formula  space group  method  remark  result
CSiO4  #4  GGA-PBE  -  unit cell volume (12 atoms) 132.0 Å³; volume per atom 11.00 Å³
CuGaCl4  #112  r2SCAN+D4  -  volume of the unit cell (12 atoms) 287.8 Å³
rhombohedral Bi2Te3  #166  rVV10  -  cell volume (hexagonal axes, Z = 3) 541.8 Å³
CoBrF  I212121  r2SCAN+U  -  cell volume V (12 atoms) 313.9 Å³; volume per atom 26.16 Å³
CoRh6Ag  #123  GGA-PBEsol  not the ground state  unit cell volume (Z = 1) 108.5 Å³
CrMoO6  #123  GGA-PBEsol  -  unit cell volume 101.1 Å³; number of atoms in the cell 8
Ag2Nb(S2)(P2S6)  #62  r2SCAN-L  -  volume of the conventional unit cell (Z = 8) 2256 Å³
YLu3Pt4Sb4  #215  LDA  -  unit cell volume (12 atoms) 263.3 Å³
CdHg5Te6  C2  MACE-MPA-0 (machine-learned potential)  -  unit-cell volume (Z = 2) 802.9 Å³
tetragonal LaVO4  I41/amd  r²SCAN  -  unit cell volume 364.7 Å³; number of atoms in the cell 24; volume per atom 15.20 Å³
C8H4P2  #14  HSE06+D3  -  unit cell volume (28 atoms) 423.3 Å³
PrZnSbO  #129  SevenNet-0 (machine-learned potential)  -  unit cell volume 172.3 Å³; number of atoms in the cell 8; volume per atom 21.53 Å³
HfGeO4  I41/a  MACE-MPA-0 (machine-learned potential)  -  unit cell volume (24 atoms) 253.2 Å³
α-KNO3  #62  r2SCAN+rVV10  -  unit cell volume 297.8 Å³; number of formula units Z 4
Cs2Sc2PaS6  #12  r2SCAN+rVV10  -  unit cell volume (22 atoms) 635.8 Å³
Ta7NbC8  C2/m  PET-OMat-S (machine-learned potential)  -  cell volume V 360.0 Å³; number of formula units Z 2; volume per atom 11.25 Å³
NbSe3  #11  optB86b-vdW  -  volume of the unit cell 519.1 Å³; number of formula units Z 6
Na2Mn3I8  #166  r2SCAN+U  -  unit cell volume (hexagonal axes) 1426 Å³; number of atoms in the cell 39
HfTa2W8  C2/m  HSE06  -  unit-cell volume 363.4 Å³; number of formula units Z 2; volume per atom 16.52 Å³
SbTaF8  #10  SevenNet-0+D3(BJ) (machine-learned potential)  -  cell volume (10 atoms) 148.4 Å³
Mg2Cd3Se5  #166  HSE06  -  volume of the conventional unit cell (hexagonal axes) 660.3 Å³; number of atoms in the cell 30
CuNiSb2  #164  GGA-PBEsol  -  volume of the unit cell 71.45 Å³; number of formula units Z 1
Zn3InScO6  #160  GGA-PBE  -  unit cell volume (hexagonal axes, 33 atoms) 426.3 Å³
Li2MnF5  #15  GGA-PBEsol  not the ground state  conventional cell volume (32 atoms) 338.2 Å³